{"formula": "Mg6Rh5Zn", "sg": "Immm", "xc": "r²SCAN", "ε2 at 0.5 eV excluding the intraband (Drude) term": 62, "ε2 at 0.75 eV excluding the intraband (Drude) term": 34, "ε2 at 1 eV excluding the intraband (Drude) term": 28, "ε2 at 1.25 eV excluding the intraband (Drude) term": 30, "ε2 at 1.5 eV excluding the intraband (Drude) term": 28, "ε2 at 2 eV excluding the intraband (Drude) term": 18}
{"formula": "Ca2Ni3Si2", "sg": "C2/m", "xc": "r²SCAN", "ε2 at 3 eV excluding the intraband (Drude) term": 9.3, "ε2 at 5 eV excluding the intraband (Drude) term": 5.2}
{"formula": "mercuric oxide", "sg": "I4/mmm", "xc": "r²SCAN", "ε2 at 0.5 eV excluding the intraband (Drude) term": 0.38, "ε2 at 0.75 eV excluding the intraband (Drude) term": 0.10, "ε2 at 1 eV excluding the intraband (Drude) term": 0.04, "ε2 at 1.25 eV excluding the intraband (Drude) term": 0.06, "ε2 at 1.5 eV excluding the intraband (Drude) term": 2.7, "ε2 at 2 eV excluding the intraband (Drude) term": 6.0}
{"formula": "Ni2PdPt", "sg": "Cmmm", "xc": "r²SCAN", "ε2 at 3 eV excluding the intraband (Drude) term": 11, "ε2 at 5 eV excluding the intraband (Drude) term": 5.1}
{"formula": "Cu5In", "sg": "Cmmm", "xc": "r²SCAN", "ε2 at 3 eV excluding the intraband (Drude) term": 10, "ε2 at 5 eV excluding the intraband (Drude) term": 6.3}
{"formula": "CaNi4In2", "sg": "I4/mcm", "xc": "r²SCAN", "ε2 at 0.5 eV excluding the intraband (Drude) term": 60, "ε2 at 0.75 eV excluding the intraband (Drude) term": 53, "ε2 at 1 eV excluding the intraband (Drude) term": 35, "ε2 at 1.25 eV excluding the intraband (Drude) term": 27, "ε2 at 1.5 eV excluding the intraband (Drude) term": 18, "ε2 at 2 eV excluding the intraband (Drude) term": 14}
{"formula": "LiPtAl2", "sg": "Fm-3m", "xc": "r²SCAN", "ε2 at 3 eV excluding the intraband (Drude) term": 6.1, "ε2 at 5 eV excluding the intraband (Drude) term": 9.8}
{"formula": "Sr4InO5", "sg": "I4", "xc": "r²SCAN", "ε2 at 3 eV excluding the intraband (Drude) term": 1.4, "ε2 at 5 eV excluding the intraband (Drude) term": 1.3}
{"formula": "BaIn2Sn3", "sg": "C2/m", "xc": "r²SCAN", "ε2 at 0.5 eV excluding the intraband (Drude) term": 89, "ε2 at 0.75 eV excluding the intraband (Drude) term": 72, "ε2 at 1 eV excluding the intraband (Drude) term": 61, "ε2 at 1.25 eV excluding the intraband (Drude) term": 54, "ε2 at 1.5 eV excluding the intraband (Drude) term": 42, "ε2 at 2 eV excluding the intraband (Drude) term": 27}
{"formula": "MgPd4Ag4", "sg": "I4/mmm", "xc": "r²SCAN", "ε2 at 0.5 eV excluding the intraband (Drude) term": 35, "ε2 at 0.75 eV excluding the intraband (Drude) term": 14, "ε2 at 1 eV excluding the intraband (Drude) term": 15, "ε2 at 1.25 eV excluding the intraband (Drude) term": 15, "ε2 at 1.5 eV excluding the intraband (Drude) term": 16, "ε2 at 2 eV excluding the intraband (Drude) term": 13}
{"formula": "La3Se2S", "sg": "I4/mmm", "xc": "r²SCAN+rVV10", "ε2 at 3 eV excluding the intraband (Drude) term": 1.8, "ε2 at 5 eV excluding the intraband (Drude) term": 6.1}
{"formula": "BaCaSi2", "sg": "Pmc2_1", "xc": "r²SCAN", "ε2 at 3 eV excluding the intraband (Drude) term": 14, "ε2 at 5 eV excluding the intraband (Drude) term": 6.6}